Calculated properties

Q: What does r²SCAN give for BaAgIn2Ge (space group I4mm)?
A: The energy above hull is 0.0 meV/atom, the cohesive energy is 3.18 eV/atom, the states at Fermi level is 0.21 per eV per atom, the unenhanced Sommerfeld coefficient is 2.55 mJ/(mol K²) and the density is 6.91 g/cm³.

Q: What does r2SCAN, quasi-harmonic to first order, at constant pressure, with the electrons' part, if any give for Sc3AlSi2 (space group Cmcm)?
A: The heat capacity at constant pressure at 300 K by r2SCAN is 136.8 J/(mol K).

Q: What does PBEsol+DMFT give for intermetallic NbGa (space group Cmcm) (biaxial ε∥ = -0.5%, (010) plane)?
A: The electronic heat capacity coefficient γ is 1.264 mJ/(mol K²).

Q: What does r2SCAN, harmonic give for intermetallic CsSnBi (space group Pnma)?
A: The ratio of the lowest phonon gap's upper edge to its lower (1 if there is no gap) by r2SCAN is 1.4, the zero-point energy by r2SCAN is 12.6 meV per atom and the vibrational entropy at 298 K by r2SCAN is 177.6 J/(mol K).